First-principles data

When CoCO3 (R-3c) is calculated with r²SCAN (remark: not the ground state), the maximum spin magnetic moment on a single atom is 2.713 μB.

When a nanosheet of monoclinic chromium(III) chloride (2 layers thick) is calculated with rSCAN, the maximum spin magnetic moment on a single atom is 2.776 μB.

We ran PBE+U on calcium rhodium chromium oxide (Ca$_{6}$RhCr$_{3}$O$_{12}$) (R$\bar{3}$) and found that its maximum spin magnetic moment on a single atom is 2.930 μB.

When Mn$_{2}$S$_{2}$SeTe (Pm) (1/1 superlattice) is calculated with HSE, the maximum spin magnetic moment on a single atom is 3.634 μB.

When calcium iron fluoride (CaFeF$_{4}$) (I4/mcm) (ε$_{biax}$ = +1.2% in the (001) plane) is calculated with GGA-PBEsol, the maximum spin magnetic moment on a single atom is 3.641 μB, the strain energy is 1.048 meV/atom and the mean in-plane normal stress in the tension-positive convention is 1.613 GPa.

When sodium cobalt iron fluoride (Na$_{2}$CoFeF$_{6}$) (C2/m) is calculated with GGA-PBE, the maximum spin magnetic moment on a single atom is 3.484 μB.

We ran GGA-PBEsol on the (11$\bar{2}$0) O$_{3}$SbTi surface (R3m) (d$_{slab}$ = 5.6 Å) and found that its maximum spin magnetic moment on a single atom is 0.321 μB.

We ran r²SCAN on F$_{2}$FeO$_{2}$Sb (C2/c) (ε$_{biax}$ = +1% in the (100) plane) and found that its maximum spin magnetic moment on a single atom is 4.162 μB, its strain energy is 0.766 meV/atom and its mean in-plane normal stress in the tension-positive convention is 1.394 GPa.

We ran PBE+U on the Gd-Au-Cu compound Gd$_{3}$AuCu$_{2}$ (Fd$\bar{3}$m) and found that its maximum spin magnetic moment on a single atom is 7.090 μB.

We ran PBE+D3(BJ) on a nanosheet of aluminum vanadium telluride (AlVTe$_{4}$) (P2/m) (1 ML) (remark: doubtful) and found that its maximum spin magnetic moment on a single atom is 1.373 μB.

When zinc manganese telluride (ZnMnTe$_{2}$) (Cm) (keeping the CdMnTe$_{2}$ lattice) is calculated with WC, the maximum spin magnetic moment on a single atom is 4.196 μB.

We ran r2SCAN+rVV10 on In substituting for Sn (next to 2 S and 4 Se) in a sheet of Sn2GeSSe5 (7.14% In) and found that its maximum spin magnetic moment on a single atom is 0.180 μB.